- LaAu2Ge2 (space group I4/mmm, tetragonal): rVV10 volume of the unit cell (Z = 2) 221.1 Å³
- trimanganese dinitride (space group I4/mmm, tetragonal): MACE-MPA-0 (machine-learned potential) unit cell volume (Z = 2) 94.47 Å³, volume per atom 9.447 Å³
- SrMo2N3 (space group R3m, rhombohedral): r²SCAN+rVV10 unit cell volume (hexagonal axes) 206.6 Å³, number of atoms in the cell 18, volume per atom 11.48 Å³
- Pt2NiGe (space group Fmmm, orthorhombic): r2SCAN volume of the unit cell (32 atoms) 444.5 Å³